When orthorhombic VNiRuIr in Pmmm, no. 47 is calculated with r2SCAN meta-GGA, the DOS at the Fermi level (SOC included) is 0.52 per eV per atom and the cohesive energy with SOC is 5.75 eV atom⁻¹.
We ran r2SCAN+rVV10 on orthorhombic HgBeTe2 in Pna2_1, no. 33 and found that its elastic tensor component C11 is 83.2 GPa, its elastic tensor component C12 is 37.7 GPa, its elastic tensor component C13 is 26.8 GPa, its elastic tensor component C22 is 87.5 GPa, its elastic tensor component C23 is 28.7 GPa and its elastic tensor component C33 is 106 GPa.
We ran r2SCAN meta-GGA on tetragonal K2BeGeSe4 in I-4, no. 82 and found that its non-SOC r2SCAN band gap is 2.33 eV.
When triclinic K2InVF6 in P-1, no. 2 is calculated with r2SCAN+U, the effective mass of electrons is 19.00 m0.
When orthorhombic CaAg2AlSe4 in I222, no. 23 is calculated with DFT (PBEsol), the DOS within ~0.2 eV of EF is 0.309 states/eV per atom.
We ran r2SCAN meta-GGA on tetragonal SrAu2InAl in P4/nmm, no. 129 and found that its plasma frequency is 5.13 eV, its Fermi velocity vF (rms) is 7.35 ×10⁵ m/s, its resistivity–mean free path product (ρλ) is 14.6 ×10⁻¹⁶ Ω m², its lowest Drude plasma frequency is 3.42 eV, its largest intraband plasma frequency is 5.79 eV and its ρλ product along the best axis is 11.4 ×10⁻¹⁶ Ω m².
We ran r2SCAN meta-GGA on Ni5Rh5Ir2 in C2/m and found that its magnetic polarization J is 0.44 T and its spin polarization ratio at the Fermi level is 0.0 %.
We ran HSE06 hybrid DFT on a H-for-O substitution in monoclinic HfO2 in P2_1/c, no. 14 (Wyckoff 4e, x = 0.43, y = 0.17, z = 0.66) and found that its (0/+) donor level above the valence band is 5.25 eV, its (0/+) donor level below the conduction band is 0.47 eV, its (−/0) acceptor level above the valence band is 5.41 eV and its (−/0) acceptor level below the conduction band is 0.31 eV.
When hexagonal YPdGa in P-62m, no. 189 is calculated with r2SCAN meta-GGA, the n(Ga 4p) per atom summed over filled states is 2.3 and the EF-referenced center of mass of the occupied Ga 4p partial DOS is -2.45 eV.
When a Nb substitutional in Pt (with 6.25% niobium) is calculated with HSE06 hybrid DFT, the DOS within ~0.4 eV of EF is 0.914 states/eV per atom.
We ran r2SCAN+rVV10 on a chemically disordered alloy of Mn0.25V1.75O5 in Pmmn, no. 59 and found that its V/N is 12.3 Å3/atom.
We ran r2SCAN+rVV10 on cubic BSe in F-43m, no. 216 and found that its DOS within ~0.2 eV of EF is 0.791 states/eV per atom, its avg. Fermi velocity vF is 6.711 10⁵ m/s and its energy per atom referenced to the R-3m structure is 1166 meV atom⁻¹.